Crystal & Space group & Functional & Result \\
\hline
Ba2Au3Ga & Fmmm & DFT-r2SCAN & electrons per atom (filled shells, Ba 5p) 6.0; band centre from the Fermi level (filled shells, Ba 5p) -13.85 eV; electrons per atom (filled shells, Au 5d) 9.8; band centre from the Fermi level (filled shells, Au 5d) -4.52 eV; electrons per atom (filled shells, Ga 4s) 1.6; band centre from the Fermi level (filled shells, Ga 4s) -6.12 eV \\
MnSbF$_2$ & R$\bar{3}$m & r2SCAN+U+rVV10 & electrons per atom (filled shells, F 2p) 5.7; band centre from the Fermi level (filled shells, F 2p) -7.06 eV \\
Ga$_2$Pd$_2$YLa & P$\bar{3}$m1 & DFT-r2SCAN & electrons per atom (filled shells, La 5d) 2.0; band centre from the Fermi level (filled shells, La 5d) -2.21 eV; electrons per atom (filled shells, La 4f) 0.2; band centre from the Fermi level (filled shells, La 4f) -1.53 eV; electrons per atom (filled shells, Y 4d) 2.0; band centre from the Fermi level (filled shells, Y 4d) -2.55 eV \\
RhTlLi$_2$F$_6$ & C2/c & DFT-r2SCAN & electrons per atom (filled shells, F 2p) 5.6; band centre from the valence band top (filled shells, F 2p) -4.32 eV \\